DFT results

compound	space group	case	functional	result
Cl2 Ge1 Sr3	Immm	-	r2SCAN+rVV10 shifted to the HSE06 gap	calculated onset above band gap 0.09 eV; onset of direct absorption at 10 per μm 1.43 eV; direct absorption at 589 nm 24 per μm; efficiency of an ideal solar cell 0.5 μm thick by direct absorption 9.5 %
Co3 Nb4 Pt3 Ru2	R-3m	2 + 2 superlattice	PBEsol	formation energy -0.13 eV per atom
Cu2 Ir1 Ni6	C2/m	-	r²SCAN	site moments (Ir) 0.32 μB; site moments (Cu) 0.04 μB
Al1 Co7	Fm-3m	-	PBEsol+DMFT	largest lasting moment of a d shell in the paramagnet 0.718 μB; largest instantaneous moment of a d shell 1.640 μB; mass enhancement of the quasiparticles 2.085